First-principles data

Calculations on Al2AsSb [Pmm2, no. 25] with PET-OMat-S (machine-learned potential) yield a unit cell volume of 320.5 Å³, a number of formula units Z of 3 and a volume per atom of 26.71 Å³.
Calculations on HoCoO3 [Pnma] with HSEsol yield a unit cell volume (Z = 4) of 195.0 Å³.
Calculations on Be4PdZn [F-43m, no. 216] with PBEsol yield a cell volume V (Z = 4) of 225.9 Å³.
Calculations on BaSe3 [Pc, no. 7] with MS-PBEl (remark: doubtful: it relaxed to a cell whose proportions differ from the given one's by over 8%) yield a unit cell volume of 273.4 Å³, a number of formula units Z of 2 and a volume per atom of 34.18 Å³.
With r²SCAN+D3(BJ), we obtain for Cu3Ga3Se4Te2 [Cm] a volume of the conventional unit cell of 588.7 Å³ and a number of atoms in the cell of 24.
Calculations on VMo2S4 [C2/m] with SevenNet-l3i5 (machine-learned potential) yield a unit-cell volume (Z = 2) of 227.8 Å³.
Calculations on Co4HfTaGe4 [Cmmm] with PBE yield a volume of the unit cell (20 atoms) of 286.3 Å³.
Calculations on ordered Hg0.2Zn0.8Se0.4S0.2Te0.4 [R3m, no. 160] with PET-OMAD-S (machine-learned potential) yield a volume of the conventional unit cell (hexagonal axes, 30 atoms) of 748.9 Å³ and a volume per atom of 24.96 Å³.
Calculations on AgFePt2O6 [C2/m] with r²SCAN+U yield a volume of the conventional unit cell (Z = 2) of 289.6 Å³.
With r²SCAN, we obtain for CaPt2Si2 [I4/mmm, no. 139] a unit-cell volume (10 atoms) of 179.7 Å³.
With MACE-MPA-0+D3(BJ) (machine-learned potential), we obtain for YLuSi2O7 [C2, no. 5] a conventional cell volume of 282.4 Å³, a number of formula units Z of 2 and a volume per atom of 12.84 Å³.
With r²SCAN+D4, we obtain for HgF2 [Fm-3m] a unit cell volume (Z = 4) of 169.6 Å³.
Calculations on ScSiI [P-3m1, no. 164] with r²SCAN+rVV10 yield a unit cell volume (Z = 2) of 148.0 Å³.
With r²SCAN, we obtain for ZnGa2SnO6 [R3, no. 146] a cell volume V (hexagonal axes) of 314.4 Å³, a number of formula units Z of 3 and a volume per atom of 10.48 Å³.
With r²SCAN, we obtain for BAsO3 [Fdd2] a unit cell volume (80 atoms) of 1404 Å³ and a volume per atom of 17.55 Å³.
With rev-vdW-DF2, we obtain for YWN3 [R3c, no. 161] a cell volume V (hexagonal axes, 30 atoms) of 363.0 Å³.
With PET-OMAD-S (machine-learned potential), we obtain for VRu2Zn [Immm, no. 71] a cell volume (8 atoms) of 104.2 Å³.
With LDA, we obtain for LuNbO4 [P-4m2, no. 115] a cell volume (Z = 1) of 65.37 Å³.
Calculations on Y5AlSe4 [I4/m, no. 87] with r²SCAN yield a cell volume V (Z = 2) of 495.6 Å³.
With PBE, we obtain for Lu3O4Br [Cmcm] a unit-cell volume (Z = 4) of 486.7 Å³.
Calculations on TiPd2O6 [P-31m] with r²SCAN yield a unit cell volume (Z = 1) of 93.07 Å³.
Calculations on La3Cd2C [P4132, no. 213] with r²SCAN yield a unit-cell volume of 622.3 Å³ and a number of atoms in the cell of 24.
With r²SCAN, we obtain for Ti2TaSb [P4/mmm, no. 123] a unit-cell volume of 72.07 Å³, a number of atoms in the cell of 4 and a volume per atom of 18.02 Å³.
With optB88-vdW, we obtain for LaPt5P [P4/mmm, no. 123] a volume of the unit cell (Z = 1) of 125.3 Å³ and a volume per atom of 17.90 Å³.